{"compound": "monoclinic SnGeSi₄N₈", "space_group": "Pm, monoclinic", "method": "r²SCAN", "CBM effective mass [m₀]": 0.43}
{"compound": "triclinic AuSbS₂", "space_group": "P-1, triclinic", "method": "r²SCAN", "CBM effective mass [m₀]": 0.38}
{"compound": "orthorhombic RbTlAu₂I₄", "space_group": "I222, orthorhombic", "method": "r2SCAN+rVV10", "CBM effective mass [m₀]": 1.00}
{"compound": "monoclinic LiAc₂MoO₆", "space_group": "P2₁/c, monoclinic", "method": "r2SCAN+U", "CBM effective mass [m₀]": 3.50}
{"compound": "B2S2O9", "space_group": "C2", "system": "+1.5% biaxial strain in the (001) plane", "method": "mTASK", "CBM effective mass [m₀]": 0.96}
{"compound": "monoclinic NaOsO₂F₂", "space_group": "P2₁/c, monoclinic", "method": "r²SCAN", "CBM effective mass [m₀]": 1.90}
{"compound": "monoclinic BaGaF₅", "space_group": "P2₁, monoclinic", "method": "r²SCAN", "CBM effective mass [m₀]": 0.56}
{"compound": "Rb3SrCd2Cl9", "space_group": "P-3m1", "method": "r2SCAN+rVV10", "CBM effective mass [m₀]": 0.40}
{"compound": "triclinic InGaAl₂AsPSb₂", "space_group": "P1, triclinic", "method": "PBEsol", "remark": "doubtful: the gap is so narrow that the bands may be inverted", "CBM effective mass [m₀]": 0.06}
{"compound": "hexagonal NaCaYH₆", "space_group": "P-6, hexagonal", "method": "r²SCAN", "CBM effective mass [m₀]": 1.00}
{"compound": "monoclinic RbNa₄Br₅", "space_group": "C2/m, monoclinic", "method": "r2SCAN+rVV10", "CBM effective mass [m₀]": 0.35}
{"compound": "triclinic C₁₀H₁₆O₅", "space_group": "P-1, triclinic", "method": "r2SCAN+rVV10", "CBM effective mass [m₀]": 5.50}
{"compound": "Sn2PbGeSe2Te2", "space_group": "Pm", "method": "r2SCAN+rVV10", "remark": "doubtful", "CBM effective mass [m₀]": 0.27}
{"compound": "FeV2O6", "space_group": "P42nm", "method": "r2SCAN+U", "CBM effective mass [m₀]": 3.30}
{"compound": "cubic Pb₂AlTaO₆", "space_group": "Fm-3m, cubic", "method": "LDA", "CBM effective mass [m₀]": 0.26}
{"compound": "Cu2MnSiS4", "space_group": "I-42m", "method": "r²SCAN", "CBM effective mass [m₀]": 5.30}
{"compound": "cubic NaBa₄Ta₃O₁₂", "space_group": "Im-3m, cubic", "system": "+1.5% shear strain between [110] and [001]", "method": "PBEsol", "CBM effective mass [m₀]": 0.76}
{"compound": "cubic MgTiIrGa", "space_group": "F-43m, cubic", "method": "SCAN+rVV10", "remark": "doubtful", "CBM effective mass [m₀]": 1.26}
{"compound": "BaCaS2", "space_group": "P4/nmm", "method": "r2SCAN+rVV10", "CBM effective mass [m₀]": 0.48}
{"compound": "monoclinic AgZn₂F₆", "space_group": "C2/m, monoclinic", "method": "r²SCAN", "CBM effective mass [m₀]": 4.40}
{"compound": "MgCd3TeSe3", "space_group": "R3m", "method": "r²SCAN", "CBM effective mass [m₀]": 0.13}
{"compound": "tetragonal CsRb₂Ca₂Cl₇", "space_group": "I4/mmm, tetragonal", "method": "r2SCAN+rVV10", "CBM effective mass [m₀]": 0.49}
{"compound": "monoclinic K₃Y₂PuSe₆", "space_group": "C2/m, monoclinic", "method": "r2SCAN+rVV10", "CBM effective mass [m₀]": 15.00}
{"compound": "NaLiHg2F6", "space_group": "R-3", "method": "r²SCAN", "CBM effective mass [m₀]": 0.55}